Computed values

Calculations on trigonal MgBe$_{2}$Te$_{2}$Se in P3m1, #156 with r2SCAN+rVV10, harmonic yield a ratio of the lowest phonon gap's upper edge to its lower (1 if there is no gap) by r2SCAN of 1.57 and a zero-point energy by r2SCAN of 46.5 meV per atom.